Computed values

Al2 Mg2 Se5 [P-3m1, no. 164], n-type carriers | r2SCAN with spin–orbit coupling | maximum S²σ/τ at 300 K for abs(S) ≥ 100 μV/K 17 ×10¹⁰ W/(m K² s)
Ag2 In2 Se3 Te1 [C2, no. 5], holes | r2SCAN with spin–orbit coupling (remark: The undoped crystal's own electrons and holes change the coefficient by 10 μV/K or more up to 10¹⁸ per cm³ at 600 K and up to 10¹⁹ at 900 K, and the second set's often at heavier doping and lower temperature too. Those values, of which some even have their sign reversed, hang on the gap, and on giving electrons and holes the same relaxation time. r2SCAN usually makes a gap too narrow. HSE06 gives these bands a gap of 0.85 eV) | maximum PF/τ at 300 K 6.4 ×10¹⁰ W/(m K² s) | maximum PF/τ at 600 K 21 ×10¹⁰ W/(m K² s) | maximum PF/τ at 900 K 36 ×10¹⁰ W/(m K² s)
HgZnTe2 [P-4m2], electrons | r2SCAN with spin–orbit coupling (remark: The undoped crystal's own electrons and holes change the coefficient by 10 μV/K or more up to 10¹⁸ per cm³ at 900 K, and the second set's often at heavier doping and lower temperature too. Those values hang on the gap, and on giving electrons and holes the same relaxation time. r2SCAN usually makes a gap too narrow. HSE06 gives these bands a gap of 0.67 eV) | maximum S²σ/τ at 600 K for abs(S) ≥ 100 μV/K 2.1 ×10¹⁰ W/(m K² s) | maximum S²σ/τ at 900 K for abs(S) ≥ 100 μV/K 5.6 ×10¹⁰ W/(m K² s)
Ge2 K2 O7 Zr1 [C2/c, no. 15], n-type carriers | r2SCAN with spin–orbit coupling | maximum S²σ/τ at 300 K for abs(S) ≥ 100 μV/K 2.9 ×10¹⁰ W/(m K² s) | maximum S²σ/τ at 600 K for abs(S) ≥ 100 μV/K 8.9 ×10¹⁰ W/(m K² s)
hambergite (Be2(BO3)(OH)), n-type carriers | r2SCAN with spin–orbit coupling | maximum PF/τ at 300 K 3.2 ×10¹⁰ W/(m K² s) | maximum PF/τ at 900 K 18 ×10¹⁰ W/(m K² s)
Ag1 Au1 P3 [C2/m, no. 12], holes | HSE06 with spin–orbit coupling | maximum S²σ/τ at 300 K for abs(S) ≥ 100 μV/K 3.1 ×10¹⁰ W/(m K² s) | maximum S²σ/τ at 600 K for abs(S) ≥ 100 μV/K 13 ×10¹⁰ W/(m K² s) | maximum S²σ/τ at 900 K for abs(S) ≥ 100 μV/K 27 ×10¹⁰ W/(m K² s)
Al1 In1 Se4 Zn1 [I-4, no. 82], holes | r2SCAN with spin–orbit coupling | maximum PF/τ at 300 K 14 ×10¹⁰ W/(m K² s) | maximum PF/τ at 600 K 42 ×10¹⁰ W/(m K² s) | maximum PF/τ at 900 K 66 ×10¹⁰ W/(m K² s)
C16H24AgKN4O12 [I4/m, no. 87], n-type carriers | r2SCAN with spin–orbit coupling (remark: The electrons are so heavy that they may hop rather than move in bands, which the calculation assumes) | maximum PF/τ at 300 K 0.059 ×10¹⁰ W/(m K² s) | maximum PF/τ at 600 K 0.030 ×10¹⁰ W/(m K² s) | maximum PF/τ at 900 K 0.020 ×10¹⁰ W/(m K² s)
Ag3(SO4)F [P-43m], electrons | HSE06 with spin–orbit coupling | maximum PF/τ at 300 K 2.8 ×10¹⁰ W/(m K² s) | maximum PF/τ at 600 K 7.8 ×10¹⁰ W/(m K² s) | maximum PF/τ at 900 K 14 ×10¹⁰ W/(m K² s)
O5 Sr1 Te1 Zn1 [C2/c, no. 15], n-type carriers | HSE06 with spin–orbit coupling | maximum PF/τ at 300 K 2.5 ×10¹⁰ W/(m K² s) | maximum PF/τ at 600 K 6.9 ×10¹⁰ W/(m K² s) | maximum PF/τ at 900 K 12 ×10¹⁰ W/(m K² s)
C6H4BaN2O5 [P-1, no. 2], holes | r2SCAN with spin–orbit coupling | maximum PF/τ at 300 K 10 ×10¹⁰ W/(m K² s) | maximum PF/τ at 600 K 11 ×10¹⁰ W/(m K² s) | maximum PF/τ at 900 K 11 ×10¹⁰ W/(m K² s)
Ba2 Dy1 O6 Sb1 [Fm-3m, no. 225], n-type carriers | HSE06 | maximum S²σ/τ at 300 K for abs(S) ≥ 100 μV/K 2.5 ×10¹⁰ W/(m K² s) | maximum S²σ/τ at 600 K for abs(S) ≥ 100 μV/K 7.4 ×10¹⁰ W/(m K² s)
F3 Ge1 [Fm-3m, no. 225], n-type carriers | r2SCAN with spin–orbit coupling | maximum PF/τ at 300 K 12 ×10¹⁰ W/(m K² s) | maximum PF/τ at 600 K 33 ×10¹⁰ W/(m K² s) | maximum PF/τ at 900 K 57 ×10¹⁰ W/(m K² s)
antifluorite dicalcium stannide, holes | HSE06 with spin–orbit coupling | maximum PF/τ at 300 K 21 ×10¹⁰ W/(m K² s) | maximum PF/τ at 600 K 46 ×10¹⁰ W/(m K² s) | maximum PF/τ at 900 K 58 ×10¹⁰ W/(m K² s)
Rb3VO(CO3)(O2)2 [Cm], holes | r2SCAN with spin–orbit coupling (remark: The holes are so heavy that they may hop rather than move in bands, which the calculation assumes) | maximum PF/τ at 300 K 2.4 ×10¹⁰ W/(m K² s) | maximum PF/τ at 600 K 1.5 ×10¹⁰ W/(m K² s) | maximum PF/τ at 900 K 1.1 ×10¹⁰ W/(m K² s)
RbZn2(BO3)Cl2 [R32], electrons | HSE06 with spin–orbit coupling | maximum PF/τ at 300 K 2.9 ×10¹⁰ W/(m K² s) | maximum PF/τ at 600 K 8.0 ×10¹⁰ W/(m K² s) | maximum PF/τ at 900 K 14 ×10¹⁰ W/(m K² s)
Ca1 Lu2 O4 [Fd-3m, no. 227], n-type carriers | r2SCAN with spin–orbit coupling | maximum S²σ/τ at 300 K for abs(S) ≥ 100 μV/K 2.6 ×10¹⁰ W/(m K² s) | maximum S²σ/τ at 600 K for abs(S) ≥ 100 μV/K 7.3 ×10¹⁰ W/(m K² s) | maximum S²σ/τ at 900 K for abs(S) ≥ 100 μV/K 17 ×10¹⁰ W/(m K² s)
Al2 Ge2 Sr1 [P-3m1, no. 164], holes | HSE06 with spin–orbit coupling | maximum PF/τ at 300 K 4.4 ×10¹⁰ W/(m K² s) | maximum PF/τ at 600 K 15 ×10¹⁰ W/(m K² s) | maximum PF/τ at 900 K 29 ×10¹⁰ W/(m K² s)
PbTaF7 [P21/m], holes | HSE06 with spin–orbit coupling | maximum PF/τ at 300 K 11 ×10¹⁰ W/(m K² s) | maximum PF/τ at 600 K 22 ×10¹⁰ W/(m K² s) | maximum PF/τ at 900 K 28 ×10¹⁰ W/(m K² s)
In3AlP4 [P-43m], electrons | r2SCAN with spin–orbit coupling | maximum S²σ/τ at 300 K for abs(S) ≥ 100 μV/K 1.4 ×10¹⁰ W/(m K² s)
Ag1 Au1 Ga2 Te4 [I-4, no. 82], holes | HSE06 with spin–orbit coupling | maximum PF/τ at 300 K 4.1 ×10¹⁰ W/(m K² s) | maximum PF/τ at 600 K 15 ×10¹⁰ W/(m K² s) | maximum PF/τ at 900 K 30 ×10¹⁰ W/(m K² s)
BaAl2Te4 [Cccm], electrons | r2SCAN with spin–orbit coupling | maximum PF/τ at 300 K 2.3 ×10¹⁰ W/(m K² s) | maximum PF/τ at 600 K 6.5 ×10¹⁰ W/(m K² s) | maximum PF/τ at 900 K 12 ×10¹⁰ W/(m K² s)
Ag1 Cu2 Nb1 Se4 [P-42m, no. 111], n-type carriers | r2SCAN with spin–orbit coupling | maximum S²σ/τ at 300 K for abs(S) ≥ 100 μV/K 7.1 ×10¹⁰ W/(m K² s)
tetragonal palladium sulfide, n-type carriers | HSE06 with spin–orbit coupling | maximum PF/τ at 300 K 2.9 ×10¹⁰ W/(m K² s) | maximum PF/τ at 600 K 7.9 ×10¹⁰ W/(m K² s) | maximum PF/τ at 900 K 19 ×10¹⁰ W/(m K² s)